First-principles data

Compound & Symmetry & Case & Method & Result \\
\hline
CoNi3 & I4/mmm & - & PBEsol+DMFT & Sommerfeld constant 101.60 mJ/(mol K²) \\
V2IrPt8 & C2/m & - & r²SCAN & convex hull distance ΔE_hull 85 meV/atom; atomisation energy per atom 5.96 eV/atom; DOS at EF 0.93 per eV per atom; γ_bare 24.2 mJ/(mol K²); density ρ 18.92 g/cm^3; formation energy per atom including spin-orbit coupling -0.322 eV/atom \\
Sm3Co4Ge13 & Pm-3n & - & r²SCAN & convex hull distance ΔE_hull 84 meV/atom; DOS at EF 0.29 per eV per atom; γ_bare 13.6 mJ/(mol K²); density ρ 7.98 g/cm^3 \\
fcc cobalt metal(111) (Co) & - & d_slab = 14.0 Å & PBEsol+DMFT & Sommerfeld constant 12.73 mJ/(mol K²) \\